LAK run on Cu4SbAs in P4mm finished: volume of the unit cell = 96.20 Å³, number of formula units Z = 1, volume per atom = 16.03 Å³
DFT-HSE06 run on Cs2NaP in P63/mmc (remark: doubtful: it relaxed to a cell whose proportions differ from the given one's by over 8%) finished: volume of the unit cell (8 atoms) = 346.3 Å³
optB88-vdW run on CsLu7Se11 in Cmce finished: volume of the unit cell (Z = 8) = 4344 Å³, volume per atom = 28.58 Å³
HSE06+D3 run on C3H9BrSn in P21/m finished: volume of the unit cell = 358.3 Å³, number of atoms in the cell = 28
DFT-HSE06 run on Y4InAl in P-6m2 finished: volume of the unit cell = 166.0 Å³, number of atoms in the cell = 6
SevenNet-0 (machine-learned potential) run on HfBa2GeO6 in P4/mmm finished: volume of the unit cell (Z = 1) = 136.5 Å³
DFT-r2SCAN run on Rh6Os3Nb2Ta in C2/m finished: volume of the unit cell = 349.9 Å³, number of formula units Z = 2
r²SCAN+rVV10 run on Cd3HgS4 in P-3m1 finished: volume of the unit cell = 205.9 Å³, number of formula units Z = 1, volume per atom = 25.74 Å³
GFN1-xTB (tight binding) run on Al4NP3 in P-4m2 finished: volume of the unit cell = 152.6 Å³, number of atoms in the cell = 8
DFT-r2SCAN run on silicon diselenide in P42/nmc finished: volume of the unit cell (Z = 2) = 154.2 Å³, volume per atom = 25.70 Å³
DFT-HSE06 run on YGe3 in Cmcm finished: volume of the unit cell (16 atoms) = 328.5 Å³
DFT-r2SCAN run on Gd2Ru3Al in R-3m finished: volume of the unit cell (hexagonal axes, Z = 3) = 327.8 Å³, volume per atom = 18.21 Å³
PBE+D4 run on lithium nitrate in R-3c finished: volume of the unit cell (hexagonal axes, 30 atoms) = 295.9 Å³, volume per atom = 9.863 Å³
DFT-r2SCAN run on Ta2TiZrGe2 in Cmcm finished: volume of the unit cell = 429.7 Å³, number of formula units Z = 4, volume per atom = 17.91 Å³
DFT-PBEsol run on Ru2YSi2 in I4/mmm finished: volume of the unit cell (Z = 2) = 162.4 Å³, volume per atom = 16.24 Å³
revTPSS run on Ca5YPbCBiO in Pmmm finished: volume of the unit cell (10 atoms) = 236.4 Å³, volume per atom = 23.64 Å³
DFT-PBE run on Ni2PdPt3Co2 in Pmm2 finished: volume of the unit cell = 107.3 Å³, number of atoms in the cell = 8
DFT-PBE run on ZnZr2 in I4/mmm finished: volume of the unit cell (6 atoms) = 123.2 Å³
DFT-r2SCAN run on CuW2Ta in F-43m finished: volume of the unit cell = 248.1 Å³, number of formula units Z = 4
DFT-r2SCAN run on LuAl2Si2 in P-3m1 finished: volume of the unit cell = 96.05 Å³, number of atoms in the cell = 5
DFT-PBEsol run on InZr2Hf in P4/mmm finished: volume of the unit cell (4 atoms) = 84.73 Å³
DFT-PBE run on ZrMoTe8 in P422 finished: volume of the unit cell = 303.0 Å³, number of atoms in the cell = 10
DFT-r2SCAN run on ZrFe3Co8Al4 in P4/mmm finished: volume of the unit cell = 190.9 Å³, number of formula units Z = 1, volume per atom = 11.93 Å³
PBE0 run on NaAlSi6OC4N14 in P21 finished: volume of the unit cell (Z = 2) = 722.5 Å³
CAM-B3LYP run on In2Al2PBi3 in P3m1 finished: volume of the unit cell (Z = 1) = 251.8 Å³, volume per atom = 31.48 Å³
DFT-r2SCAN run on Hg4PbTe3Se2 in C2/m finished: volume of the unit cell (20 atoms) = 550.4 Å³
DFT-PBEsol run on BaO in P63/mmc finished: volume of the unit cell (Z = 2) = 96.48 Å³, volume per atom = 24.12 Å³
DFT-r2SCAN run on TlNa14 in P42/mnm finished: volume of the unit cell (Z = 2) = 1066 Å³
DFT-PBE run on InCu3O2 in R-3m finished: volume of the unit cell (hexagonal axes, Z = 3) = 299.7 Å³, volume per atom = 16.65 Å³
DFT-r2SCAN run on Cd2Pd11Ba4 in R-3m finished: volume of the unit cell (hexagonal axes, Z = 3) = 1108 Å³
vdW-DF-cx run on CuSn3O4 in P4mm finished: volume of the unit cell = 129.5 Å³, number of atoms in the cell = 8, volume per atom = 16.19 Å³
DFT-r2SCAN run on Sc6B8NF in P3m1 finished: volume of the unit cell = 173.0 Å³, number of formula units Z = 1